Calculated properties

DFT-PBE run on LuNbO4 (P-4m2) finished: volume of the conventional unit cell = 67.81 Å³, number of atoms in the cell = 6, volume per atom = 11.30 Å³
HISS run on Ti4GaC2O (P-6m2) finished: unit cell volume (8 atoms) = 91.74 Å³
DFT-r2SCAN run on In5GaAs6 (C222) finished: unit-cell volume (Z = 2) = 659.0 Å³, volume per atom = 27.46 Å³
DFT-PBEsol run on BAl4NAs4 (Imm2) finished: cell volume (20 atoms) = 367.4 Å³
DFT-HSE06 run on TlBF4 (I4_1/amd) finished: unit-cell volume (24 atoms) = 390.0 Å³
DFT-r2SCAN run on Na5Li (P-6m2) finished: cell volume (6 atoms) = 209.6 Å³
MS-PBEl run on PdCu7 (Fm-3m) finished: conventional cell volume (Z = 4) = 380.7 Å³
Stillinger-Weber (force field) run on Hg3STe2 (P3m1) finished: volume of the conventional unit cell (6 atoms) = 183.1 Å³
DFT-r2SCAN run on TaNiOs2 (Pnma) finished: volume of the unit cell (Z = 4) = 224.2 Å³
MACE-MPA-0+D3(BJ) (machine-learned potential) run on orthorhombic LaScO3 (Pnma) finished: unit cell volume = 265.2 Å³, number of formula units Z = 4
r2SCAN+rVV10 run on In2VAsSe6 (Pm) finished: unit-cell volume = 527.0 Å³, number of atoms in the cell = 20, volume per atom = 26.35 Å³
DFT-r2SCAN run on rock-salt PbTe (Fm-3m) finished: unit cell volume (8 atoms) = 279.2 Å³, volume per atom = 34.90 Å³
DFT-PBEsol run on SrZrCO (P3m1) finished: unit cell volume (Z = 1) = 74.41 Å³
MACE-MPA-0 (machine-learned potential) run on Na2PbSnCl6 (R3) finished: unit cell volume (hexagonal axes, Z = 3) = 892.8 Å³
DFT-r2SCAN run on Bi5Se5S2 (C2/m) finished: conventional cell volume (Z = 2) = 692.6 Å³
rev-vdW-DF2 run on Sn2TiS3Te3 (P3m1) (remark: doubtful: two programs disagree under rev-vdW-DF2) finished: unit cell volume = 231.5 Å³, number of atoms in the cell = 9, volume per atom = 25.72 Å³
DFT-r2SCAN run on BaEu4Y4 (I4/mmm) finished: unit cell volume (18 atoms) = 699.2 Å³, volume per atom = 38.85 Å³
DFT-r2SCAN run on CsCu3Se2 (R-3m) finished: cell volume (hexagonal axes, 18 atoms) = 545.4 Å³, volume per atom = 30.30 Å³
DFT-PBEsol run on Mo3Pt3Co2 (Pmm2) finished: unit cell volume (8 atoms) = 112.0 Å³, volume per atom = 14.01 Å³
PET-OMat-S (machine-learned potential) run on Lu2Ni2Te (P-6m2) finished: volume of the conventional unit cell (5 atoms) = 106.1 Å³
DFT-r2SCAN run on MnFe3B2 (Fdd2) finished: unit cell volume (Z = 8) = 449.3 Å³
DFT-r2SCAN run on Co2CuGe3 (Pnma) finished: volume of the unit cell = 322.8 Å³, number of formula units Z = 4
r2SCAN+rVV10 run on Er(OH)Se (P3m1) finished: unit-cell volume = 56.80 Å³, number of atoms in the cell = 4
DFT-r2SCAN run on TcO(SO4) (Pna2_1) finished: cell volume V = 372.4 Å³, number of atoms in the cell = 28
DFT-r2SCAN run on Ca2Cu2Si (C2/c) finished: cell volume (Z = 4) = 390.2 Å³, volume per atom = 19.51 Å³
r2SCAN+rVV10 run on LaNiZnGe2 (I-4m2) finished: unit cell volume (Z = 2) = 179.5 Å³
DFT-PBE run on hexagonal MoP finished: cell volume V (Z = 1) = 29.24 Å³
DFT-r2SCAN run on CaPr2YZn2 (P4mm) finished: conventional cell volume = 171.2 Å³, number of atoms in the cell = 6
PET-OMat-S (machine-learned potential) run on Fe7TlN2 (P4/mmm) finished: cell volume (10 atoms) = 114.8 Å³, volume per atom = 11.48 Å³
r2SCAN+D4 run on Pd3Pb (Pm-3m) finished: unit cell volume (Z = 1) = 66.84 Å³
DFT-r2SCAN run on Y4CNS2 (P2/m) finished: conventional cell volume (8 atoms) = 146.6 Å³
DFT-r2SCAN run on Ni2Ag2Cu3Al3 (Cm) finished: conventional cell volume = 276.5 Å³, number of formula units Z = 2, volume per atom = 13.82 Å³